Calculated properties

4H-germanium, +3% biaxial strain in (10-10), no Poisson relaxation by PBEsol0 -> theoretical band gap 0.8 eV